DFT results

Calculations on GeIn2MgO6 (space group No. 146) with r2SCAN meta-GGA yield a K0 of 164 GPa.
Calculations on Au2Ca3Hg2Sb4 (space group No. 164) with CAM-B3LYP yield a computed band gap of 1.42 eV.
With r2SCAN+U, we obtain for Ba2MnO4 (space group No. 139) (300 K) a median mean free path Λ of thermal energy carriers of 20 nm, a median vg (heat carriers) of 2.8 km s⁻¹ and a thermal-conductivity-weighted median phonon lifetime of 5.7 ps.
Calculations on CdHg2Te4Zn (space group No. 115) with GW (G0W0@HSE06) yield a computed band gap of 0.91 eV.
With r2SCAN meta-GGA, we obtain for Y2PtGa8 (space group P4/mmm) an Y 4d partial density of states at the Fermi level per eV per Y atom of 0.40, a Pt 5d partial density of states at the Fermi level per eV per Pt atom of 0.19, a Ga 4s partial density of states at the Fermi level per eV per Ga atom of 0.079 and a Ga 4p partial density of states at the Fermi level per eV per Ga atom of 0.24.
With r2SCAN meta-GGA, we obtain for Sn-119 Mossbauer data on InSn4Sr2 (space group No. 11) a ⟨δ⟩ relative to CaSnO3 or SnO2 of 2.31 mm/s.
Calculations on Zn2SnSiAs4 (space group I-4) with r2SCAN + SOC (remark: The undoped crystal's own electrons and holes change the coefficient by 10 μV/K or more up to 10¹⁸ per cm³ at 900 K, and the second set's often at heavier doping and lower temperature too. Those values hang on the gap, and on giving electrons and holes the same relaxation time. r2SCAN usually makes a gap too narrow. HSE06 gives these bands a gap of 1.31 eV) yield a S (undoped, 600 K) of -503 μV/K and a S (undoped, 900 K) of -295 μV/K.
With r2SCAN meta-GGA, we obtain for BeS2Zn (space group No. 160) a highest phonon frequency ω_max of 633 cm⁻¹, a maximum longitudinal phonon frequency at the Gamma point of 633 cm⁻¹, an average phonon frequency of 296 cm⁻¹, a first-moment Debye temperature of 568 K, a largest gap in the phonon spectrum of 12 cm⁻¹ and a ZPE of 55.0 meV/atom.
Calculations on Br3CsMg(10-10) (space group No. 194) (terminated by CsBr over 2 Br, from the bulk band edges) with r2SCAN+rVV10 yield a CBM depth below vacuum of 1.03 eV.
Calculations on PdRhTi2 (space group No. 123) with r2SCAN meta-GGA yield a plasma energy ħω_p of 4.73 eV, a Fermi velocity vF (rms) of 3.80 ×10⁵ m/s, a figure of merit ρ0λ of 9.34 ×10⁻¹⁶ Ω m², a minimum unscreened plasma frequency of 4.69 eV, a highest plasma frequency ωp in any direction of 4.82 eV and a resistivity scaling figure of merit ρλ for the best axis of 9.12 ×10⁻¹⁶ Ω m².
Calculations on Fe2Cl3F (space group C2/m) with r2SCAN+U+rVV10 shifted to the HSE06 gap yield an E_onset (direct absorption, α = 1/μm) of 3.71 eV, a computed offset of the absorption onset above the band gap of 0.05 eV, an E_onset (direct absorption, α = 10/μm) of 5.93 eV, a linear absorption coefficient (direct transitions, 589 nm) of 0.00 per μm and a photovoltaic efficiency limit of a 0.5 μm film from direct optical transitions of 0.3 %.
Calculations on Ag4CaMg2Zn (space group No. 166) with r2SCAN meta-GGA yield a Fermi-level density of states of 0.33 per eV per atom.